With mBEEF, we obtain for GdGa3O6 (C2/m, No. 12) (remark: another spin order may be lower) a total magnetic moment of 7.0 μB per formula unit.
Calculations on Mn5Ge (Cmmm, No. 65) with PBEsol (remark: doubtful) yield a total magnetic moment of 3.13 μB per formula unit.
With r2SCAN, we obtain for Cu14Ni2Te15 (Pm, No. 6) a total magnetic moment of 0.00 μB per formula unit.
With PBEsol, we obtain for AlB2-type USi2 (remark: other calculations of this phase find no net moment) a total magnetic moment of 1.52 μB per formula unit.
With r2SCAN, we obtain for MgMnIrPt (F-43m, No. 216) (remark: not the ground state) a total magnetic moment of 4.45 μB per formula unit.
Calculations on CsZnGaTe3 (C2/c, No. 15) with r2SCAN yield a total magnetic moment of 0.00 μB per formula unit.
With r²SCAN+U, we obtain for Ca2W3O8 (Cm, No. 8) a total magnetic moment of 0.00 μB per formula unit.
With r²SCAN+U, we obtain for NiCoF6 (P21/c, No. 14) a total magnetic moment of 0.00 μB per formula unit.
Calculations on Cs4MgP2 (R-3m, No. 166) with r²SCAN+rVV10 yield a total magnetic moment of 0.00 μB per formula unit.
With r2SCAN, we obtain for Al2WSiON4 (P3m1, No. 156) a total magnetic moment of 0.00 μB per formula unit.
Calculations on Li5Mg (Amm2) with r²SCAN+rVV10 yield a total magnetic moment of 0.00 μB per formula unit.
With r2SCAN, we obtain for Nb4N5 (I-4m2, No. 119) a total magnetic moment of 0.00 μB per formula unit.
With r²SCAN+rVV10, we obtain for GeNb2Te4 (P21/c, No. 14) a total magnetic moment of 0.00 μB per formula unit.
Calculations on Zr2W2Mn3 (P6/mmm) with r2SCAN yield a total magnetic moment of 0.00 μB per formula unit.
Calculations on Lu2Mn2Ge3Si (Immm) with PBE (remark: another spin order may be lower) yield a total magnetic moment of 4.31 μB per formula unit.
Calculations on Nb6InSb (Pm-3, No. 200) with r2SCAN (remark: the magnetic order is undecided) yield a total magnetic moment of 0.60 μB per formula unit.
Calculations on Sr2Fe4GeP3 (Amm2, No. 38) with r2SCAN yield a total magnetic moment of 0.00 μB per formula unit.
Calculations on NiIn2 (I4/mcm, No. 140) with r2SCAN yield a total magnetic moment of 0.00 μB per formula unit.
With LDA, we obtain for BaPbRu2O6 (I-42m) (remark: another spin order may be lower) a total magnetic moment of 2.70 μB per formula unit.
Calculations on ZrIrSb (F-43m, No. 216) with r²SCAN+rVV10 yield a total magnetic moment of 0.00 μB per formula unit.
Calculations on In2GeTe (I-42d) with r²SCANh yield a total magnetic moment of 0.00 μB per formula unit.
With r2SCAN, we obtain for BaCaPb (Pnma, No. 62) a total magnetic moment of 0.00 μB per formula unit.
With PBEsol+SOC, we obtain for Ca3CoO6 (C2/m, No. 12) (remark: another spin order may be lower) a total magnetic moment of 3.00 μB per formula unit.
With PBE, we obtain for Hf7Fe3B2C6 (P6/mmm) (remark: another spin order may be lower) a total magnetic moment of 1.49 μB per formula unit.
With HSEsol, we obtain for Fe5Co6Ga (Cmmm, No. 65) (remark: another spin order may be lower) a total magnetic moment of 25.00 μB per formula unit.
With vdW-DF2, we obtain for Li2FeO3 (Cmc21, No. 36) a total magnetic moment of 0.00 μB per formula unit.
With r2SCAN, we obtain for KCu2NbS4 (Ama2, No. 40) a total magnetic moment of 0.00 μB per formula unit.
With r2SCAN, we obtain for LiAg24Ca7F48 (P1) (remark: the magnetic order is undecided) a total magnetic moment of 7.00 μB per formula unit.
Calculations on LiAgFe2Te4 (Pm, No. 6) with r2SCAN yield a total magnetic moment of 0.00 μB per formula unit.
Calculations on V14Mo14O76Te (P1) with r²SCAN+rVV10 (remark: the magnetic order is undecided) yield a total magnetic moment of 4.00 μB per formula unit.
Calculations on La2AgIn (Fm-3m) with r2SCAN yield a total magnetic moment of 0.33 μB per formula unit.
With r²SCAN+rVV10, we obtain for Rb2CeSnTe4 (P2/m, No. 10) a total magnetic moment of 1.03 μB per formula unit.